1. Sr2MgPtO6 in Fm-3m: DFT-r2SCAN volume 12 Å³/atom
2. C in place of N at the interface of Pt(001) on GaN(0001), 1.42×10¹⁴ per cm²: DFT-r2SCAN (remark: an idealized interface; this method failed its lab check on Si and Ge) shift of the electron barrier (doped less clean) -0.04 eV
3. cubic Au3VSe4 (gold vanadium selenide) in #215: DFT-HSE06 electronic permittivity 7.71, refractive index 2.78, birefringence 0.000, reflectance below the gap 0.221, electronic polarisability 34.8 Å³ per formula unit
4. Ruddlesden-Popper Sr2TiO4 in I4/mmm, (110) surface: DFT-r2SCAN surface energy 1.0 J/m2